DFT (r2SCAN) run on Y2Ni12As7 (space group P-6, #174) finished: resistivity times mean free path along worst axis = 50.0 ×10⁻¹⁶ Ω m²
DFT (r2SCAN) run on Ba2Au7Sb (space group P-4m2, #115) finished: permittivity at 633 nm (ε1) = -5.9, permittivity at 633 nm (ε2) = 18